DFT results

Task: estimate the r²SCAN + SOC result for AlGeMn<sub>6</sub> [P4/mmm].
Answer: MAE/V -0.57 MJ/m³ and magnetocrystalline anisotropy (MCA) -0.064 meV per magnetic atom